| crystal | space group | method | theoretical E_gap [eV] | experimental value |
|---|---|---|---|---|
| monoclinic TlSbS2 | C2/c | HSE06 | 1.90 | TlSbS2 (P-1): band gap 1.54 eV (300 K, indirect, electroabsorption) |